Formula & Space group & Theory & Hole mass (along c) [m_e] & Hole mass (along a) [m_e] & Hole mass (along b) [m_e] \\
\hline
MgTeO$_{3}$ (magnesium tellurite) & No. 62 & r²SCAN & 1.8 & 3.8 & 7.6 \\